Calculated properties

Task: estimate the DFT-PBE result for a Va_{Al}× center (site 6 of 6) in Al3PAs2 (space group P3m1) (36-atom cell) (remark: doubtful: the moment doesn't fit the electron count, so bands are partly filled on this k-mesh).
Answer: total spin magnetic moment of the cell 0.750 Bohr magnetons and largest atomic spin magnetic moment 0.220 Bohr magnetons